Computed values

BiCuOSe (space group P4/nmm) | r²SCAN+D3 | average volume per atom 17.0 Å³/atom
Ga5P3SSe2 (space group Pmm2) | r2SCAN | frequency of the most intense IR-active phonon 359 1/cm | maximum IR mode intensity 608 km/mol | total IR intensity 3146 km/mol | highest longitudinal-optic (LO) polar mode frequency 420 1/cm
Hf3Ni4P4 (space group Immm) | r2SCAN | unscreened plasma energy of the conduction electrons 2.59 eV | lowest principal unscreened plasma frequency 2.16 eV | lowest volume plasmon energy E_p 20.52 eV | solar-weighted absorptance of an optically thick sample 48 % | daylight transmittance of a 10 nm film 27 % | width of the photon-energy range with hyperbolic dispersion 0.00 eV
CaMg2Sb2(0001)/AlP(110) stack | r²SCAN+rVV10 with HSE06 band edges | VBM of CaMg2Sb2 relative to AlP 1.32 eV | CBM of CaMg2Sb2 relative to AlP 0.23 eV
AsCoMn (space group F-43m) | a learned potential, quasi-harmonic to first order, on a structure that the potential relaxed and DFT didn't | axial thermal expansivity (1/c)(dc/dT) at 300 K from an ML potential 12.1 ppm/K
BaScCuSe3 (space group P21/m), Sb substituting for Se (next to 1 Cu and 2 Sc), 1 in 12 | r²SCAN+rVV10 | energy of substitution 3.03 eV
Ag2Br2ClCu (space group Cmc21) | r²SCAN+rVV10 shifted to the HSE06 gap | RI (long-wavelength limit) 2.18 | high-frequency dielectric constant 4.76 | refractive index at 589 nm 2.37 | Δn(λ → ∞) 0.136 | birefringence at 589 nm 0.287 | direct optical absorption onset E_onset at 1 μm⁻¹ 2.00 eV
SiW2 (space group Fddd) | r2SCAN | ρλ along the worst axis 26.3 ×10⁻¹⁶ Ω m²